Simulation summary

| Crystal | Space group | Method | Result |
|---|---|---|---|
| Li2SiSb | P4/mmm | DFT-r2SCAN | unit cell volume 70.76 Å³; number of formula units Z 1 |
| NaInS2 | C2/m | DFT-PBEsol | volume of the conventional unit cell (Z = 2) 165.8 Å³ |
| chalcopyrite AgGaTe2 | - | optB88-vdW | unit cell volume 516.3 Å³; number of formula units Z 4 |
| YTlPbI6 | P312 | MS-PBEl | unit cell volume 450.2 Å³; number of formula units Z 1 |
| CsRb2ReO4 | I-4 | DFT-PBEsol | cell volume V 346.6 Å³; number of atoms in the cell 16 |
| Sc4CuAg3O8 | R-3m | MACE-MPA-0 (machine-learned potential) | unit cell volume (hexagonal axes) 672.6 Å³; number of atoms in the cell 48 |
| Cs2CuV2O8 | P2_1 | r2SCAN+U | volume of the unit cell 493.5 Å³; number of atoms in the cell 26 |
| Rh2AgGa2 | P4/mbm | DFT-r2SCAN | volume of the unit cell 147.7 Å³; number of formula units Z 2 |